Within r²SCAN+rVV10, InAlSe<sub>2</sub> (Cm, No. 8) is found to have a DOS effective mass m<sub>d</sub>* of the conduction band of 0.28 mₑ, a 300 K effective density of conduction-band states N<sub>C</sub> of 3.7e+18 per cm³, an energy separation to the next conduction band of 1.90 eV, a hole mass of 0.55 mₑ, a valence band DOS mass of 1.3 mₑ and a N<sub>V</sub> (300 K) of 3.8e+19 per cm³.
Within r²SCAN, Li<sub>3</sub>GaAl<sub>2</sub>O<sub>6</sub> (C2/m, No. 12) is found to have a DOS effective mass m<sub>d</sub>* of the conduction band of 0.56 mₑ, a 300 K effective density of conduction-band states N<sub>C</sub> of 1e+19 per cm³, an energy separation to the next conduction band of 2.41 eV, a hole mass of 1.6 mₑ, a valence band DOS mass of 2.0 mₑ and a N<sub>V</sub> (300 K) of 6.9e+19 per cm³.
Within r²SCAN+rVV10, MgInBr<sub>3</sub> (Pnma, No. 62) is found to have a DOS effective mass m<sub>d</sub>* of the conduction band of 1.4 mₑ, a 300 K effective density of conduction-band states N<sub>C</sub> of 4.3e+19 per cm³, an energy separation to the next conduction band of 0.00 eV, a hole mass of 1.1 mₑ, a valence band DOS mass of 1.9 mₑ and a N<sub>V</sub> (300 K) of 6.8e+19 per cm³.
Within r²SCAN, Ba3CaTa2O9 (P-3m1) is found to have a DOS effective mass m<sub>d</sub>* of the conduction band of 0.89 mₑ, a 300 K effective density of conduction-band states N<sub>C</sub> of 2.1e+19 per cm³, an energy separation to the next conduction band of 0.08 eV, a hole mass of 2.4 mₑ, a valence band DOS mass of 7.1 mₑ and a N<sub>V</sub> (300 K) of 4.7e+20 per cm³.
potassium tetrafluorocobaltate(II) (C2/m, No. 12) was studied in r²SCAN+U, where its DOS effective mass m<sub>d</sub>* of the conduction band equals 39 mₑ, its 300 K effective density of conduction-band states N<sub>C</sub> equals 6.1e+21 per cm³, its energy of the next same-spin conduction band above the lowest conduction band equals 0.70 eV, its hole mass equals 24 mₑ, its valence band DOS mass equals 14 mₑ and its N<sub>V</sub> (300 K) equals 1.4e+21 per cm³.
rhodonite (CaMn<sub>4</sub>Si<sub>5</sub>O<sub>15</sub>) was studied in r²SCAN+U, where its DOS effective mass m<sub>d</sub>* of the conduction band equals 0.37 mₑ, its 300 K effective density of conduction-band states N<sub>C</sub> equals 5.6e+18 per cm³, its energy of the next same-spin conduction band above the lowest conduction band equals 1.12 eV, its energy of the opposite-spin conduction band minimum above the CBM equals 0.02 eV, its hole mass equals 12 mₑ and its valence band DOS mass equals 5.8 mₑ.
Within r²SCAN, NaClF<sub>4</sub> (I-4m2, No. 119) is found to have a DOS effective mass m<sub>d</sub>* of the conduction band of 5.9 mₑ, a 300 K effective density of conduction-band states N<sub>C</sub> of 3.6e+20 per cm³, an energy separation to the next conduction band of 0.14 eV, a hole mass of 25 mₑ, a valence band DOS mass of 24 mₑ and a N<sub>V</sub> (300 K) of 3e+21 per cm³.
wülfingite (zinc dihydroxide) was studied in r²SCAN, where its DOS effective mass m<sub>d</sub>* of the conduction band equals 0.43 mₑ, its 300 K effective density of conduction-band states N<sub>C</sub> equals 7.1e+18 per cm³, its energy separation to the next conduction band equals 2.84 eV, its hole mass equals 5.4 mₑ, its valence band DOS mass equals 5.0 mₑ and its N<sub>V</sub> (300 K) equals 2.8e+20 per cm³.
Cd<sub>2</sub>GeS<sub>4</sub> (I-42m, No. 121) was studied in r²SCAN+rVV10, where its DOS effective mass m<sub>d</sub>* of the conduction band equals 0.25 mₑ, its 300 K effective density of conduction-band states N<sub>C</sub> equals 3.2e+18 per cm³, its energy separation to the next conduction band equals 1.25 eV, its hole mass equals 1.1 mₑ, its valence band DOS mass equals 1.6 mₑ and its N<sub>V</sub> (300 K) equals 4.9e+19 per cm³.
Within r²SCAN+rVV10, K<sub>3</sub>PbMg<sub>2</sub>Cl<sub>9</sub> (P-3m1, No. 164) is found to have a DOS effective mass m<sub>d</sub>* of the conduction band of 2.7 mₑ, a 300 K effective density of conduction-band states N<sub>C</sub> of 1.1e+20 per cm³, an energy separation to the next conduction band of 0.11 eV, a hole mass of 3.5 mₑ, a valence band DOS mass of 5.3 mₑ and a N<sub>V</sub> (300 K) of 3e+20 per cm³.
BaSmAuTe<sub>3</sub> (Cmcm, No. 63) was studied in r²SCAN+rVV10, where its DOS effective mass m<sub>d</sub>* of the conduction band equals 1.0 mₑ, its 300 K effective density of conduction-band states N<sub>C</sub> equals 2.5e+19 per cm³, its energy separation to the next conduction band equals 0.09 eV, its hole mass equals 0.36 mₑ, its valence band DOS mass equals 0.42 mₑ and its N<sub>V</sub> (300 K) equals 6.9e+18 per cm³.
C<sub>7</sub>H<sub>15</sub>NaO<sub>7</sub>Te (P2<sub>1</sub>, No. 4) was studied in r²SCAN+rVV10, where its DOS effective mass m<sub>d</sub>* of the conduction band equals 2.3 mₑ, its 300 K effective density of conduction-band states N<sub>C</sub> equals 8.7e+19 per cm³, its energy separation to the next conduction band equals 0.34 eV, its hole mass equals 4.5 mₑ, its valence band DOS mass equals 6.5 mₑ and its N<sub>V</sub> (300 K) equals 4.2e+20 per cm³.